DFT results

Ca2AgCu2 (space group C2/c) | r2SCAN | unit cell volume 424.3 Å³ | number of formula units Z 4 | volume per atom 21.22 Å³
YZrCu2Ga2 (space group P-6m2) | BEEF-vdW | conventional cell volume 109.9 Å³ | number of formula units Z 1
CaCu2Sn2 (space group I4/mmm) | r2SCAN | cell volume V (Z = 2) 213.6 Å³
Cd3Mg2S4Te (space group R3m) | HSE06 | unit cell volume (hexagonal axes) 788.4 Å³ | number of atoms in the cell 30